Calculated properties

tetragonal LiPaN2 [I41/amd]
functional: r2SCAN
magnetic moment: 0.00 μB per atom

VAl [Pmma]
functional: r2SCAN
magnetic moment: 0.00 μB per atom

monoclinic Fe3Si2O8 [P21/c]
functional: r²SCAN+U
magnetic moment: 0.00 μB per atom

orthorhombic Mn3B4 [Immm]
functional: rVV10
magnetic moment: 0.29 μB per atom

monoclinic Li3UTe4 [P2/c]
functional: r²SCAN+rVV10
magnetic moment: 0.00 μB per atom

trigonal ScIn3S6 [P3m1]
functional: r²SCAN+rVV10
magnetic moment: 0.00 μB per atom

rhombohedral Cr8ZrMo7F48 [R-3]
functional: r²SCAN+U
remark: the magnetic order is undecided
magnetic moment: 0.06 μB per atom

Lu6MnAs2 [P-62m]
functional: PBEsol
magnetic moment: 0.00 μB per atom

tetragonal Ti2TaPt [P42/mmc]
functional: r2SCAN
magnetic moment: 0.00 μB per atom

MnV2O4 [P21/c]
functional: r²SCAN+U
magnetic moment: 0.00 μB per atom
experiment: MnV2O4 (spinel, Fd-3m): saturation moment per atom = 0.3 μB

GdIn3 [Pm-3m]
functional: revPBE+D3
remark: in its own antiferromagnetic order
magnetic moment: 0.00 μB per atom

triclinic Na3LiRuO5 [P-1]
functional: r2SCAN
magnetic moment: 0.00 μB per atom

monoclinic Sc6O5 [C2/m]
functional: PBEsol
magnetic moment: 0.00 μB per atom

tetragonal Ti2MnPt3 [P4/mmm]
functional: r2SCAN
magnetic moment: 0.22 μB per atom

monoclinic CuNiCr2O8 [C2/m]
functional: r²SCAN+U
magnetic moment: 0.00 μB per atom

orthorhombic Rb2MnTe2 [Ibam]
functional: r²SCAN+rVV10
magnetic moment: 0.00 μB per atom